First-principles data

r²SCAN + SOC predicts that mobile electrons in SrYCuTeS₂ (Cmcm) (remark: The undoped crystal's own electrons and holes change the coefficient by 10 μV/K or more up to 10¹⁸ per cm³ at 900 K, and the second set's often at heavier doping and lower temperature too. Those values hang on the gap, and on giving electrons and holes the same relaxation time. r2SCAN usually makes a gap too narrow. HSE06 gives these bands a gap of 1.42 eV) has a Seebeck coefficient at 900 K (doping 1e+18 per cm³) of -485 μV/K, a Seebeck coefficient at 900 K (doping 1e+19 per cm³) of -425 μV/K, a Seebeck coefficient at 900 K (doping 1e+20 per cm³) of -234 μV/K and a Seebeck coefficient at 900 K (doping 1e+21 per cm³) of -77 μV/K.
HSE06 + SOC predicts that electrons in K2Sn2S5 (C2/c) has a Seebeck coefficient at 900 K (doping 1e+18 per cm³) of -654 μV/K, a Seebeck coefficient at 900 K (doping 1e+19 per cm³) of -457 μV/K, a Seebeck coefficient at 900 K (doping 1e+20 per cm³) of -266 μV/K and a Seebeck coefficient at 900 K (doping 1e+21 per cm³) of -93 μV/K.
r²SCAN + SOC gives electrons in SbO(PO4) (C2/c) a Seebeck coefficient at 900 K (doping 1e+18 per cm³) of -581 μV/K, a Seebeck coefficient at 900 K (doping 1e+19 per cm³) of -383 μV/K, a Seebeck coefficient at 900 K (doping 1e+20 per cm³) of -196 μV/K and a Seebeck coefficient at 900 K (doping 1e+21 per cm³) of -65 μV/K.
HSE06 + SOC gives mobile electrons in kieserite-type MgSeO₄·H₂O a Seebeck coefficient at 900 K (doping 1e+18 per cm³) of -554 μV/K, a Seebeck coefficient at 900 K (doping 1e+19 per cm³) of -357 μV/K and a Seebeck coefficient at 900 K (doping 1e+20 per cm³) of -172 μV/K.
HSE06 + SOC predicts that electrons in Ba3SrS4 (Cmmm) has a Seebeck coefficient at 900 K (doping 1e+18 per cm³) of -643 μV/K, a Seebeck coefficient at 900 K (doping 1e+19 per cm³) of -446 μV/K, a Seebeck coefficient at 900 K (doping 1e+20 per cm³) of -252 μV/K and a Seebeck coefficient at 900 K (doping 1e+21 per cm³) of -93 μV/K.
HSE06 + SOC predicts that holes in Ta2O5 (C2/m) has a Seebeck coefficient at 900 K (doping 1e+18 per cm³) of 800 μV/K, a Seebeck coefficient at 900 K (doping 1e+19 per cm³) of 602 μV/K, a Seebeck coefficient at 900 K (doping 1e+20 per cm³) of 404 μV/K and a Seebeck coefficient at 900 K (doping 1e+21 per cm³) of 214 μV/K.
r²SCAN + SOC gives mobile electrons in Pb₃Ga₃Ge₂SbO₁₄ (P321) a Seebeck coefficient at 900 K (doping 1e+18 per cm³) of -564 μV/K, a Seebeck coefficient at 900 K (doping 1e+19 per cm³) of -367 μV/K, a Seebeck coefficient at 900 K (doping 1e+20 per cm³) of -181 μV/K and a Seebeck coefficient at 900 K (doping 1e+21 per cm³) of -46 μV/K.
r²SCAN + SOC predicts that mobile holes (h⁺) in bismuth copper selenium oxide (P4/nmm) (remark: The undoped crystal's own electrons and holes change the coefficient by 10 μV/K or more up to 10¹⁸ per cm³ at 300 K, up to 10²⁰ at 600 K and up to 10²⁰ at 900 K, and the second set's often at heavier doping and lower temperature too. Those values, of which some even have their sign reversed, hang on the gap, and on giving electrons and holes the same relaxation time. r2SCAN usually makes a gap too narrow. HSE06 gives these bands a gap of 0.72 eV) has a Seebeck coefficient at 900 K (doping 1e+18 per cm³) of -113 μV/K, a Seebeck coefficient at 900 K (doping 1e+19 per cm³) of -93 μV/K, a Seebeck coefficient at 900 K (doping 1e+20 per cm³) of 134 μV/K and a Seebeck coefficient at 900 K (doping 1e+21 per cm³) of 195 μV/K.